First-principles data

| Formula | Space group | System | Theory | Formation energy per atom [eV atom⁻¹] |
|---|---|---|---|---|
| Ca2PdSn | P4/mmm | - | DFT (r2SCAN) | -0.67 |
| hexagonal Zr2Mn3Sn | No. 194 | - | DFT (r2SCAN) | -0.29 |
| triclinic Ag2InBSe4 | No. 1 | NSP calculation | r2SCAN+rVV10 | -0.31 |
| Ag2SiTe3 | Imm2 | - | r2SCAN+rVV10 | -0.04 |
| monoclinic Cs5Ce2F12 | No. 12 | - | r2SCAN+U | -3.58 |
| LaRuC2 | Cmcm | - | DFT (r2SCAN) | -0.33 |
| trigonal Y2SiI2 | No. 164 | - | r2SCAN+rVV10 | -1.35 |
| rhombohedral Ce5Th3N8 | No. 166 | - | DFT (r2SCAN) | -1.73 |
| tetragonal CuHgAuSiS4 | No. 82 | - | DFT (r2SCAN) | -0.36 |
| orthorhombic lanthanum pentaphosphate | - | - | DFT (r2SCAN) | -2.54 |
| CrSi2-type tantalum digermanide | - | - | DFT (r2SCAN) | -0.20 |
| trigonal BeZn5S3Te3 | No. 156 | - | PET-OMAD-S (machine-learned potential) | -0.55 |
| Sm3TaO7 | C2221 | - | r2SCAN+rVV10 | -3.71 |
| monoclinic BiAl(BO3)2 | No. 5 | - | DFT (r2SCAN) | -2.46 |
| ZnSi0.875Ge0.125N2 | Pna21 | random alloy | DFT (r2SCAN) | -0.89 |
| tetragonal ErFe2Ge2 | No. 139 | - | DFT (r2SCAN) | -0.47 |
| rhombohedral Mg4RhNiAuAg | No. 166 | 2/2 SL | DFT (r2SCAN) | -0.35 |
| Ca2SnS4 | Cm | - | r2SCAN+rVV10 | -1.43 |
| monoclinic PtInTe4 | No. 12 | - | r2SCAN+rVV10 | -0.32 |
| Ba2Pd6AuSb | C2/m | - | DFT (r2SCAN) | -0.59 |
| tetragonal LaFeRuGe2 | No. 119 | - | DFT (r2SCAN) | -0.56 |
| monoclinic HfPt4S2Se8 | No. 8 | 2D sheet, 1-layer slab | r2SCAN+D3(BJ) | -0.56 |
| CaZnOSe | Pnma | - | DFT (r2SCAN) | -2.00 |
| tetragonal TbSBr | No. 129 | - | DFT-PBEsol | -1.79 |